With HSE06, we obtain for NbCoNiSi$_2$ (F222) (remark: doubtful) a volume of the unit cell of 257.8 Å³ and a number of formula units Z of 4.
With r2SCAN+U, we obtain for LiNi$_2$CrO$_4$ (Cmmm) a volume of the unit cell of 143.7 Å³, a number of atoms in the cell of 16 and a volume per atom of 8.980 Å³.